| formula | symmetry | system | functional | remark | formation energy with Fermi level in mid gap [eV] |
|---|---|---|---|---|---|
| ZrO₂ | P4₂/nmc | Pd interstitial (Pdᵢ), at the chemical potential limit most favorable to the defect | r²SCAN with HSE06 band edges | further charges may be stable | 4.99 |